When Ag2BaSiSe3S (space group No. 1) is calculated with r2SCAN+rVV10, the G-modulus is 17.7 GPa, the modulus of elasticity is 46.8 GPa, the Poisson ratio (ν) is 0.32, the mass per unit volume is 5.40 g cm⁻³, the inverse volume compressibility is 40.8 GPa and the universal anisotropy factor A_U is 0.70.

We ran DFT-r2SCAN on GaZn2AgS4(001) surface (space group No. 121) (half a plane of Zn termination above 2 S) and found that its theoretical surface bandgap E_g is 2.04 eV.

When Cu2W3 (space group No. 139) is calculated with DFT-r2SCAN, the softest optical mode frequency at q = 0 (negative if unstable) is 103.8 cm⁻¹.

When MoYC2(100) surface (space group No. 62) (C termination above C and YMo) is calculated with DFT-r2SCAN, the average surface stress (f_xx + f_yy)/2 (positive in tension) is -3.7 N/m.

When trigonal selenium (space group No. 152) is calculated with r2SCAN+D3(BJ), the softest optical mode frequency at q = 0 (negative if unstable) is 107.1 cm⁻¹.

When Mg9Si5 (space group No. 148) is calculated with DFT-r2SCAN, the electron DOS effective mass is 0.69 m_0, the effective conduction band density of states (300 K) is 1.4e+19 cm⁻³, the CB1–CB2 separation is 0.20 eV, the effective mass of holes is 0.31 m_0, the hole density-of-states effective mass is 0.63 m_0 and the 300 K effective density of valence-band states N_V is 1.3e+19 cm⁻³.

We ran r2SCAN+rVV10 on Pb2CaTe3(010) surface (space group No. 71) (16.0 Å film) and found that its surface energy is 0.4 J/m^2.

When C6H18ClN3O7S (space group No. 159) is calculated with r2SCAN+rVV10, the S quadrupolar coupling magnitude is 1.72 MHz, the highest ν_NQR(S) is 0.860 MHz, the electric field gradient V_zz at Cl is -0.71 ×10²¹ V/m², the EFG asymmetry parameter η at the Cl site is 0.00, the Cl quadrupolar coupling magnitude is 1.40 MHz and the highest ν_NQR(Cl) is 0.700 MHz.

When an orthorhombic YScO3(001)/orthorhombic Sb2Se3(100) junction is calculated with r2SCAN+rVV10, the work of separation is 0.65 J/m^2, the shortest interfacial contact distance is 2.10 angstrom and the interface dipole potential is -0.57 eV.

When InZn2CsCl6 (space group No. 15) is calculated with r2SCAN+rVV10, the Bader volume averaged over Cs sites is 38.1 Å³, the Bader volume averaged over Zn sites is 12.6 Å³, the Bader volume averaged over In sites is 30.4 Å³ and the Bader volume averaged over Cl sites is 31.8 Å³.

We ran r2SCAN+U on FeGeSbO6 (space group No. 102) and found that its maximum sphere-projected spin moment is 4.03 μB and its energy of the lowest competing magnetic order relative to the lowest altermagnetic order is -9.8 meV per magnetic atom.

We ran HSE06 with spin–orbit coupling on n-type carriers in alpha-tin(II) selenide and found that its (S²σ/τ)_max at T = 300 K is 18 ×10¹⁰ W/(m K² s), its (S²σ/τ)_max at T = 600 K is 53 ×10¹⁰ W/(m K² s) and its (S²σ/τ)_max at T = 900 K is 90 ×10¹⁰ W/(m K² s).